With r2SCAN+U+rVV10, we obtain for Ag2MnCl4 (P-42m) a unit cell volume of 179.1 Å³ and a number of formula units Z of 1.